First-principles data

| formula | space group | functional | result |
|---|---|---|---|
| BaGeN | R-3m | HSE12s | unit cell volume (hexagonal axes) 459.3 Å³; number of formula units Z 6 |
| Al4CuNiRh2 | Amm2, no. 38 | HSE06 | unit cell volume 205.5 Å³; number of atoms in the cell 16; volume per atom 12.84 Å³ |
| TaCu3Se2S2 | P-4m2, no. 115 | GGA-PBE | unit cell volume (16 atoms) 359.0 Å³ |
| AlV | P4/mmm, no. 123 | MACE-MPA-0 (machine-learned potential) | unit cell volume (Z = 1) 28.68 Å³ |
| trimanganese silicide | I4mm, no. 107 | r²SCAN | unit cell volume 100.8 Å³; number of atoms in the cell 8 |
| Pt2Hf | I4/mmm, no. 139 | r2SCAN+SOC | unit cell volume (Z = 2) 102.6 Å³ |
| Ta3NbMo3Pt | Pmmm | r²SCAN | unit cell volume (Z = 1) 133.1 Å³ |
| Ir2YSi2 | P4/nmm, no. 129 | r²SCAN | unit cell volume (Z = 2) 165.7 Å³ |